With MN15-L, we obtain for Zn3Se2Te in Imm2, No. 44 an average electron effective mass of 0.13 m0.
With r²SCAN, we obtain for Na2B6Se3 in R-3c, No. 167 an elastic shear modulus of 23 GPa and an E of 60 GPa.
Calculations on conduction electrons in CaSnTeO6 in P312, No. 149 with HSE06 + SOC yield a maximum S²σ/τ at 300 K of 2.7 ×10¹⁰ W/(m K² s), a maximum S²σ/τ at 600 K of 7.4 ×10¹⁰ W/(m K² s) and a maximum S²σ/τ at 900 K of 13 ×10¹⁰ W/(m K² s).
Calculations on CaAu3In3 in Pmmn, No. 59 with r²SCAN yield an ε_1 at 633 nm of -13 and an optical dielectric constant (imaginary part, 633 nm) of 14.
With LDA (VWN), we obtain for Li4IClBr2 in I-4, No. 82 (remark: doubtful: it includes the strain energy of another functional's geometry) a mixing energy relative to Li2ClBr and Li2IBr in the I-42d structure of 6.691 meV/atom.
With r²SCAN, we obtain for VCrPt14 in P4/mmm, No. 123 a largest on-site spin moment (sphere-integrated) of 2.97 μB.
Calculations on an isolated Al impurity in Mo2RuB2 in Pnnm, No. 58 with r²SCAN (remark: it replaces Ru) yield a solution energy at the solubility limit of 1.59 eV and a volume difference relative to the pure host of 0.2 Å³ per solute atom.
Calculations on Fe2Au6Ag in C2/m with r2SCAN+SOC yield a total magnetic moment per atom of 0.76 Bohr magnetons per atom.
With r2SCAN+rVV10, we obtain for Cs2Se2O5 in Cm an elastic shear modulus of 11.9 GPa, an E of 30.7 GPa, a Poisson coefficient of 0.29, a ρ_calc of 4.46 g/cm^3, a bulk modulus (K) of 22.8 GPa and an A^U of 0.72.
With r²SCAN, we obtain for SrPdWO6 in P312 an energy separation ΔE to the next valence band of 0.27 eV.
With HSE06, we obtain for YGeRuO6 in P312 a calculated direct gap E_g^dir of 2.71 eV.
Calculations on Ca3ZnMnO6 in R-3c, No. 167 with r2SCAN+U yield an energy above the hull (EAH) of 0.0 meV/atom and a ρ_calc of 4.40 g/cm^3.
With r²SCAN, we obtain for Na3AuO3 in P42/mnm a Bader partial charge averaged over Na sites of 0.86 e, a Bader partial charge averaged over Au sites of 0.90 e and a Bader partial charge averaged over O sites of -1.16 e.
Calculations on Sc2Ni2Rh4P in I4/mmm, No. 139 with r²SCAN yield an unscreened free-carrier plasma energy ħω_p of 2.89 eV, a lowest bare plasma energy over all polarisations of 2.48 eV, a lowest plasmon frequency of 12.58 eV, a −ε_1/ε_2 at 633 nm of 0.06, an α_s (opaque sample) of 42 % and a daylight transmittance of a 10 nm film of 20 %.
Calculations on LaAs2P3 in P2_1/m, No. 11 (evaluated at temperature T = 600 K) with r²SCAN yield a phonon thermal conductivity of 1.1 W/(m·K), a κ_lat without phonon-isotope scattering of 1.1 W/(m·K), a lattice thermal conductivity of a polycrystal with 100 nm grains of 0.99 W/(m·K), a lattice component of thermal diffusivity of 0.63 mm²/s, a C_V/V of 1.79 MJ/(m³ K) and an anharmonic linewidth/frequency (heat-capacity-weighted, %) of 4.5.
Calculations on KAg5F8 in P1, No. 1 with r²SCAN yield an energy above the hull (EAH) of 28 meV/atom, a cohesive energy (E_coh) of 3.08 eV atom⁻¹ and a ρ_calc of 5.71 g/cm^3.